Simulation summary

GaAl2BSb4 (space group Pmm2); r²SCAN+rVV10; unit cell volume 208.9 Å³; number of atoms in the cell 8; volume per atom 26.12 Å³
Nb2O5 (space group Pbam); SevenNet-0 (machine-learned potential); unit cell volume (Z = 2) 264.2 Å³
Zn₂PbAs (space group Pm); revPBE; unit cell volume 90.49 Å³; number of atoms in the cell 4
Al4AsSb3 (space group Amm2); optB86b-vdW; unit cell volume (16 atoms) 449.6 Å³; volume per atom 28.10 Å³
Na₂Hg₂GeSn (space group P-6m2); SevenNet-l3i5 (machine-learned potential) (remark: doubtful: it relaxed to a cell whose proportions differ from the given one's by over 8%); unit cell volume 145.6 Å³; number of atoms in the cell 6
HfTiSe₃ (space group C2/m); r²SCAN+rVV10; unit cell volume (20 atoms) 442.2 Å³
Ba3Sr6In2As6Te3 (space group Aem2); r²SCAN+rVV10; unit cell volume 2736 Å³; number of formula units Z 4
K5Sr2Bi3 (space group I4/mmm); PBEsol; unit cell volume (20 atoms) 856.4 Å³
NaSe (space group P6₃/mmc); SevenNet-0 (machine-learned potential); unit cell volume (8 atoms) 208.5 Å³
CsMn₂Te₂ (space group Fmmm); r2SCAN; unit cell volume (20 atoms) 625.8 Å³
Sr₂(VO)₃(SeO₃)₅ (space group Pnma); SCAN; unit cell volume (Z = 4) 1606 Å³
C₅₁H₃₃Cl₃O₄S₄ (space group P1); PET-OMat-S+D3(BJ) (machine-learned potential); unit cell volume 1028 Å³; number of formula units Z 1; volume per atom 10.82 Å³
Sr₅MgO₆ (space group C2/m); r2SCAN; unit cell volume 381.6 Å³; number of atoms in the cell 24
TiV5 (space group P-1); r2SCAN; unit cell volume (Z = 1) 83.88 Å³; volume per atom 13.98 Å³
Ga3Al4NAs6 (space group R3m); GFN1-xTB (tight binding); unit cell volume (hexagonal axes) 885.9 Å³; number of formula units Z 3
SiC (space group P3m1); PBE; unit cell volume (6 atoms) 65.46 Å³